* Cu-Zn compound Cu5Zn6 (Immm): r2SCAN meta-GGA average Bader charge of Cu -0.19 e, average Bader charge of Zn 0.16 e
* rhombohedral RbTmO2 (10-14) on top of orthorhombic LaScO3 (111), fit 2: r²SCAN+rVV10 interfacial work of separation 1.07 J m-2, shortest distance across the interface 2.10 Å, interface dipole potential step ΔV -0.880 eV
* K2HfO3 (P63/mcm): HSE06 hybrid DFT lattice thermal conductivity along the a axis at room temperature from the Boltzmann transport equation with HSE06 6.29 W/(m·K), κL along b at room temperature (BTE, HSE06) 6.29 W/(m·K), κL along c at room temperature (HSE06, phonon BTE) 3.27 W/(m·K), MFP below which phonons contribute 50% of κ_lat at room temperature (HSE06, BTE) 36.0 nm, average lattice thermal conductivity without isotope scattering at room temperature from the Boltzmann transport equation using HSE06 5.31 W/(m·K), τ_4ph⁻¹/τ_tot⁻¹ for heat-carrying phonons at room temperature (HSE06, Boltzmann equation) 6.0 %
* La2Sn3 (P4/mbm): r2SCAN meta-GGA electronic density of states at the Fermi level N(EF) 0.45 per eV per atom
* Na3Li3CoF8 (C2/m): r²SCAN+U shifted to the HSE06 gap refractive index extrapolated to infinite wavelength 1.39, optical dielectric constant 1.93, n(589 nm) 1.39, birefringence in the long-wavelength limit 0.001, Δn(589 nm) 0.001, Abbe coefficient 91
* ClFeMoO4 (P4/nmm): r²SCAN+U principal EFG component Vzz at the O site 4.55 ×10²¹ V/m², O quadrupolar asymmetry parameter ηQ 0.30, O quadrupolar coupling magnitude 2.82 MHz, maximum oxygen nuclear quadrupole resonance (NQR) frequency 0.831 MHz, principal EFG component Vzz at the Cl site 12.4 ×10²¹ V/m², Cl quadrupolar asymmetry parameter ηQ 0.00
* lanthanum nickel gold germanide La2Ni4AuGe3 (P-4m2): r2SCAN meta-GGA nearest-neighbour bond length d(Ni–Ge) 2.36 Å, nearest-neighbour bond length d(Ni–Au) 2.51 Å, nearest-neighbour bond length d(La–Ni) 3.20 Å
* Na3Bi2ScSe6 (C2/m): r²SCAN+rVV10 conduction-band density-of-states effective mass 1.2 m_0, Nc at room temperature 3.1e+19 per cm³, energy separation between the two lowest conduction bands 0.50 eV, hole effective mass mh* 0.48 m_0, effective hole mass for density of states calculations 0.87 m_0, effective DOS Nv (T = 300 K) 2e+19 per cm³